dreyerite (VBiO4); GGA-PBEsol; unit cell volume 341.7 Å³; number of atoms in the cell 24; volume per atom 14.24 Å³
FeSrN (P4/nmm); GGA-PBEsol; unit cell volume (Z = 2) 98.98 Å³
IrSrAs (P213); GGA-PBE; volume of the unit cell (Z = 4) 285.7 Å³; volume per atom 23.81 Å³
La2Ag3Zn4In (P-4m2); r²SCAN; unit cell volume 214.3 Å³; number of atoms in the cell 10; volume per atom 21.43 Å³
SrOHF (P21/m); r²SCAN; unit cell volume (8 atoms) 109.2 Å³
Y3Mn4Ga4 (Immm); GGA-PBE; unit-cell volume (22 atoms) 414.9 Å³
C20H12CuN2O4 (C2/c); r2SCAN+rVV10; unit cell volume 1716 Å³; number of formula units Z 4
normal spinel ZnLi2Cl4; r²SCAN; unit cell volume 1098 Å³; number of atoms in the cell 56
CaIrSiO6 (P-31c); r²SCAN; unit cell volume (Z = 2) 210.8 Å³; volume per atom 11.71 Å³
Ga4Pb3MgO10 (P1); r²SCAN; conventional cell volume (18 atoms) 264.3 Å³
Ni2FeTa (I4/mmm); r²SCAN; unit-cell volume (Z = 2) 98.97 Å³; volume per atom 12.37 Å³
half-Heusler CoZrSb; r²SCAN; volume of the unit cell (12 atoms) 223.2 Å³; volume per atom 18.60 Å³
In2SnTe5 (P1); PET-MAD-S 1.6 (machine-learned potential); volume of the unit cell (Z = 1) 320.7 Å³
Mo8WRb8Sb6TeO48 (C2); HSEsol; unit-cell volume 2151 Å³; number of atoms in the cell 144
ReV (Imma); HSE03; cell volume 109.5 Å³; number of formula units Z 4; volume per atom 13.69 Å³
chalcopyrite-type BeSiP2; r²SCAN; cell volume 267.2 Å³; number of formula units Z 4
NiCa2O4 (I4/mmm); r²SCAN; cell volume 157.8 Å³; number of formula units Z 2
La2Ni3As4 (C222); r²SCAN; unit cell volume 335.9 Å³; number of formula units Z 2; volume per atom 18.66 Å³
NbCaF6 (R-3m); r²SCAN; unit cell volume (hexagonal axes, 24 atoms) 452.9 Å³; volume per atom 18.87 Å³
Ni (Im-3m); r²SCAN; cell volume (2 atoms) 21.24 Å³
GdPd4As6 (C2/c); PBE+U; unit cell volume (Z = 4) 879.6 Å³
In4Ga3O13As (R-3); r²SCAN; volume of the conventional unit cell (hexagonal axes, Z = 6) 1507 Å³
Ni3Ba2 (P-3m1); r²SCAN; conventional cell volume 139.1 Å³; number of formula units Z 1
Fe3GeTe2 (P63/mmc); GGA-PBE; unit-cell volume (12 atoms) 243.8 Å³
Al2Ga3InAs6 (Pmm2); GGA-PBEsol; cell volume V 283.7 Å³; number of atoms in the cell 12
ordered Cs0.5Rb0.5EuBi (P4mm); r2SCAN+rVV10; volume of the conventional unit cell 276.2 Å³; number of atoms in the cell 6
ZnYPO (R-3m); DFT-LDA; unit-cell volume (hexagonal axes) 375.3 Å³; number of atoms in the cell 24
InTi4N2S (P-6m2); r²SCAN; unit-cell volume (Z = 1) 106.0 Å³; volume per atom 13.25 Å³
SnO2 (P3221); GGA-PBE; unit cell volume 161.7 Å³; number of formula units Z 3
AuAgK2S2 (P21/c); r2SCANh; cell volume 376.9 Å³; number of atoms in the cell 12
AgSbCl4 (C2/m); vdW-DF-cx; unit cell volume 323.6 Å³; number of formula units Z 2
C38-type AlMnGe; PET-OMat-S (machine-learned potential); volume of the unit cell 89.16 Å³; number of atoms in the cell 6; volume per atom 14.86 Å³